Compound	Symmetry	Method	Result
orthorhombic Li2Sn	Cmcm	r2SCAN	energy above hull 6 meV/atom; cohesive energy 2.55 eV/atom; states at Fermi level 0.16 per eV per atom; unenhanced Sommerfeld coefficient 1.11 mJ/(mol K²); density 3.94 g/cm³; formation energy with spin-orbit coupling -0.408 eV/atom
monoclinic Ba4Sr3Ca4	C2/m	r2SCAN	energy above hull 32 meV/atom; cohesive energy 1.97 eV/atom; states at Fermi level 0.96 per eV per atom; unenhanced Sommerfeld coefficient 24.8 mJ/(mol K²); density 2.74 g/cm³
PbCuIrO5	C2/m	r²SCAN+U	energy above hull 18 meV/atom; states at Fermi level 0.16 per eV per atom; unenhanced Sommerfeld coefficient 3.04 mJ/(mol K²); density 9.51 g/cm³; formation energy with spin-orbit coupling -0.984 eV/atom
VPtAl2	P4/mmm	r2SCAN	energy above hull 88 meV/atom; cohesive energy 5.12 eV/atom; states at Fermi level 0.39 per eV per atom; unenhanced Sommerfeld coefficient 3.68 mJ/(mol K²); density 8.61 g/cm³; formation energy with spin-orbit coupling -0.722 eV/atom